Computed values

When Ni19Ge12 in C2 is calculated with r2SCAN, the worst-axis resistivity scaling figure of merit ρ0 × λ is 21.5 ×10⁻¹⁶ Ω m². We ran HISS on TiAl3-type Pd3V (+1% biaxial strain in the (001) plane) and found that its near-Fermi-level density of states (DOS, window half-width ≈ 0.2 eV) is 0.267 states/eV per atom, its spin polarisation near the Fermi level is -32.72 % and its largest on-site spin moment is 2.454 μB. When La2SiO4Se in Pbcm is calculated with r2SCAN, the rms displacement of O along the a axis at 298 K is 0.081 Å, the u_rms(O) along b at 298 K is 0.085 Å, the root-mean-square displacement of oxygen along the c axis at 298 K is 0.083 Å, the rms displacement of Se along the a axis at 298 K is 0.095 Å, the u_rms(Se) along b at 298 K is 0.116 Å and the root-mean-square displacement of selenium along the c axis at 298 K is 0.097 Å. We ran PBE0 on delafossite copper indium oxide (+3.6% shear strain between [0001] and [1-100]) and found that its lowest Γ-point phonon frequency excluding acoustic modes (imaginary reported as negative) is 125.0 cm^-1. When SnTe2 (tin ditelluride) in Pbca is calculated with r2SCAN+rVV10 (remark: metallic, and in good metals electrons carry most of the heat), the Pugh's ratio B/G is 17.6, the speed of sound (longitudinal) is 2.45 km/s, the transverse wave speed cT is 0.56 km/s, the average acoustic velocity is 0.64 km/s, the Debye temperature θD is 58 K and the minimum lattice thermal conductivity κ_min is 0.18 W/mK. We ran r2SCAN on Sc5Ge2Bi2 in Cmce and found that its real part ε1 of the complex permittivity for 633 nm light is 6.2 and its ε2 at 633 nm is 16. When calcite-type iron borate is calculated with r2SCAN+U, the zz component of the Fe electric-field-gradient tensor in its principal axis system is -2.12 ×10²¹ V/m², the asymmetry parameter η of the Fe EFG tensor is 0.00, the zz component of the B electric-field-gradient tensor in its principal axis system is 2.79 ×10²¹ V/m², the asymmetry parameter η of the B EFG tensor is 0.00, the magnitude of the B quadrupole coupling constant is 2.74 MHz and the highest B NQR frequency is 1.37 MHz. We ran LDA on a Ti(Y) center (site 1 of 3) in In2Sc2Y3N7 in R3m (1 in 9) (remark: doubtful: it includes the strain energy of another functional's geometry) and found that its substitutional energy is 0.5 eV.